Calculated properties

* Sn4AuAg9 in P-1, two solute atoms near each other: r2SCAN closest separation of the Au atom pair 2.980 Å